Formula & Space group & Case & Method & Electronic heat capacity coefficient γ [mJ/(mol K²)] \\
\hline
Co$_3$Ni$_2$Ru$_2$ & Cm, monoclinic & (010) surface, film thickness 5.3 Å & PBEsol+DMFT & 72.87 \\
Hf$_2$N$_5$V$_3$ & P-6m2, hexagonal & - & PBEsol+DMFT & 11.65 \\
A15 Cr$_3$Si & - & - & PBEsol+DMFT & 7.700 \\
BaCo$_2$Fe$_2$P$_4$Sr & C222, orthorhombic & 1/1 superlattice & PBEsol+DMFT & 12.89 \\